Computed values

| Formula | Symmetry | Theory | Wavelength (dip in reflectance) [nm] | Reflectance (dip in reflectance) [%] |
|---|---|---|---|---|
| Ba₃Ir₂O₉Zr | P6₃/mmc | r2SCAN meta-GGA | 470 | 14 |